{"compound": "Ba2PdNiSb2", "space_group": "P-6m2", "system": "biaxially strained by +2.4% in the (0001) plane", "method": "PBEsol+DMFT", "long-time d-shell moment in the paramagnet (maximum over sites) [μB]": 0.780, "largest instantaneous d-shell magnetic moment [μB]": 1.020}